DFT results

r2SCAN gives BaAlB4O8(OH)·H2O [C2/c] a hole mass (at 2° from a) of 8.2 m_e, a hole mass (along b) of 18 m_e and a hole mass (at 2° from the normal to the ab plane) of 47 m_e. r2SCAN gives PdLa4LiO8 [Cmmm] a hole mass (along a) of 11 m_e, a hole mass (along b) of 12 m_e and a hole mass (along c) of 45 m_e. r2SCAN gives CrKO3F [P1] a hole mass (at 5° from b) of 8.0 m_e and a hole mass (at 17° from [111]) of 33 m_e. r2SCAN+rVV10 predicts that InAgRb2As2 [Ibam] has a hole mass (along a) of 0.43 m_e, a hole mass (along c) of 0.52 m_e and a hole mass (along b) of 12 m_e. r2SCAN predicts that InLaTeO6 [P-31c] has a hole mass (in the ab plane) of 6.8 m_e and a hole mass (along c) of 3.3 m_e. r2SCAN+rVV10 gives U2AcK3Te6 [C2/m] a hole mass (along a) of 5.7 m_e and a hole mass (along b) of 6.0 m_e. r2SCAN+U predicts that NiKCl3 [P63/mmc] has a hole mass (in the ab plane) of 2.9 m_e and a hole mass (along c) of 7.1 m_e. r2SCAN+rVV10 predicts that TiUK2Te4 [P2/m] has a hole mass (along b) of 0.65 m_e and a hole mass (at 2° from a) of 4.1 m_e. r2SCAN+rVV10 gives GaLiCl4 [I-4] a hole mass (in the ab plane) of 9.3 m_e and a hole mass (along c) of 6.9 m_e. r2SCAN+U predicts that MgCm2VO6 [C2/m] has a hole mass (along b) of 2.2 m_e and a hole mass (at 2° from c) of 4.2 m_e. r2SCAN gives VKP2S7 [C2] a hole mass (at 8° from [101]) of 5.3 m_e, a hole mass (at 9° from [10−1]) of 11 m_e and a hole mass (along b) of 14 m_e. r2SCAN gives NbCa3As3O [Pnma] a hole mass (along a) of 0.92 m_e, a hole mass (along b) of 3.4 m_e and a hole mass (along c) of 3.6 m_e.